Simulation summary

GaN covered by Ge₀.₉Ta₀.₁O₁.₇₆N₀.₂ by r2SCAN with hybrid band edges (remark: a learned potential made the glass) -> ΔEv (barrier for holes from GaN into Ge₀.₉Ta₀.₁O₁.₇₆N₀.₂) 1.484 eV
Bi₃SbS₃Te₃ (Pm) by r2SCAN+D3(BJ) -> minimum distance from Sb to its nearest neighbors 2.694 Å, largest Sb–ligand distance in the first coordination shell 2.971 Å
NiCu (Pnma) by r2SCAN meta-GGA -> net spin moment 0.3 μ_B/atom
La₂YMnS₅ (Cmc2₁) by r2SCAN meta-GGA -> mean Bader effective charge QB of La 1.83 e, mean Bader effective charge QB of Y 1.93 e, mean Bader effective charge QB of Mn 1.13 e, mean Bader effective charge QB of S -1.35 e
V₄O₅F₇ (P2₁) by r2SCAN+U -> density of states effective mass for electrons 14 m_e, conduction band effective density of states Nc at 300 K 1.3e+21 cm^-3, gap to the next-higher conduction band in the same spin channel 0.00 eV, hole mass 8.0 m_e, valence band DOS mass 12 m_e, NV (300 K) 1e+21 cm^-3
CrRhPt (C2/m) by r2SCAN meta-GGA -> electric field gradient (EFG) Vzz at chromium nuclei -0.90 ×10²¹ V/m², ηQ(Cr) 0.36, unsigned quadrupole coupling constant (QCC) of Cr 3.28 MHz, highest Cr NQR frequency 1.68 MHz, electric field gradient (EFG) Vzz at rhodium nuclei 3.02 ×10²¹ V/m², ηQ(Rh) 0.48
ordered CuS₀.₂₅Te₀.₇₅ (P4mm) by vdW-DF-cx (remark: doubtful: it includes the strain energy of another functional's geometry) -> ΔHf 0.0 eV per atom
Zr3Rh4In (Pmma) by r2SCAN meta-GGA -> σ_abs/V for a small spherical nanoparticle in water at λ = 400–700 nm 11 μm²/μm³, σ_abs/V for a small spherical nanoparticle in water at λ = 700–1350 nm 6.9 μm²/μm³